Computed values

C15H16N2O6 (P21) was studied in r2SCAN+rVV10, where its electron effective mass mn* (density of states) equals 8.4 m_e, its conduction band effective density of states Nc at room temperature equals 6.1e+20 per cm³, its ΔE to next CB equals 0.00 eV, its effective mass (holes) equals 25 m_e, its valence band DOS mass equals 17 m_e and its hole effective density of states (Nv) at room temperature equals 1.7e+21 per cm³.

BiVO4 (Pbcn) was studied in r2SCAN meta-GGA, where its electron effective mass mn* (density of states) equals 5.1 m_e, its conduction band effective density of states Nc at room temperature equals 2.9e+20 per cm³, its ΔE to next CB equals 0.00 eV, its effective mass (holes) equals 1.1 m_e, its valence band DOS mass equals 2.6 m_e and its hole effective density of states (Nv) at room temperature equals 1.1e+20 per cm³.